K2PdSe2 (potassium palladium selenide) in Immm
functional: r2SCAN+rVV10
bulk modulus: 34 GPa